Simulation summary

formula, space group, system, method, remark, result
Zn3Rh4Ta, "P4/mmm, No. 123", -, r2SCAN, -, C_abs/V of a small sphere in water (400–700 nm) 9.9 μm²/μm³; C_abs/V of a small sphere in water (700–1350 nm) 4.5 μm²/μm³
Cd8TeS15, "R3, No. 146", -, HSE06, -, computed band gap with SOC 1.94 eV
BeAl2SiN4, I-42m, -, phonons at Γ and the response to a field (r²SCAN+rVV10), -, total (electronic + ionic) dielectric constant passed to AMSET 8.5; effective polar phonon frequency in energy units 115 meV
Rh2Co2YB4, "P4_2mc, No. 105", -, r2SCAN, -, EFG tensor eigenvalue Vzz for Rh -3.15 ×10²¹ V/m²; (Vxx − Vyy)/Vzz at the Rh site 0.75
TiGa2Ba3O8, "P-3m1, No. 164", -, r2SCAN, -, computed bandgap energy 3.09 eV
Y3RuI3, P21/m, -, r²SCAN+rVV10, -, worst-axis ρ0λ 453 ×10⁻¹⁶ Ω m²
Pt3ZnO6, "Cmmm, No. 65", valence-band holes, r²SCAN+SOC, "The undoped crystal's own electrons and holes change the coefficient by 10 μV/K or more up to 10¹⁹ per cm³ at 600 K and up to 10²⁰ at 900 K, and the second set's often at heavier doping and lower temperature too. Those values hang on the gap, and on giving electrons and holes the same relaxation time. r2SCAN usually makes a gap too narrow. HSE06 gives these bands a gap of 1.12 eV", thermopower S with 1e+18 carriers/cm³ at 900 K 225 μV/K; thermopower S with 1e+19 carriers/cm³ at 900 K 241 μV/K; thermopower S with 1e+20 carriers/cm³ at 900 K 285 μV/K; thermopower S with 1e+21 carriers/cm³ at 900 K 123 μV/K
Pb3Th5, "P6_3/mcm, No. 193", -, r2SCAN, "metallic, and in good metals electrons carry most of the heat", B/G ratio 2.26; longitudinal elastic wave velocity (vl) 3.21 km s⁻¹; vt 1.69 km s⁻¹; Debye velocity 1.89 km s⁻¹; Debye temperature 177 K; amorphous limit of the lattice thermal conductivity 0.36 W/mK